Computed values

formula & theory & remark & electron barrier [eV] & hole barrier [eV] \\
\hline
Cu$_{3}$Sn(100) [Pmmn] contact on Ca$_{5}$P$_{3}$O$_{12}$F(10$\bar{1}$1) [P6$_{3}$/m] & r²SCAN+rVV10 with HSE06 band edges & this method failed a lab check: a barrier's change between two metals on one substrate & 3.74 & 3.80 \\
W(110)–1L h-BN interface & r²SCAN+rVV10 with HSE06 band edges & - & 2.213 & 3.408 \\
Tc(0001) [P6$_{3}$/mmc] contact on Zn$_{2}$PN$_{3}$(100) [Cmc2$_{1}$] & r²SCAN+rVV10 with HSE06 band edges & this method failed a lab check: a barrier's change between two metals on one substrate & 2.12 & 2.09 \\
P63/mmc Zr2InN(0001) on P3121 GaAsO4(0001) & r²SCAN+rVV10 with HSE06 band edges & this method failed a lab check: a barrier's change between two metals on one substrate & 0.65 & 4.66 \\